First-principles data

With r2SCAN+rVV10, we obtain for CsPuVS4 [P21/m] a N(EF) with SOC of 0.35 per eV per atom.
Calculations on a missing copper atom (v_Cu) in Cu2CdSnSe2S2 [Fmm2] with r2SCAN with HSE06 band edges yield an acceptor level (0/-) above Ev of 0.05 eV and an acceptor level (0/-) below Ec of 0.81 eV.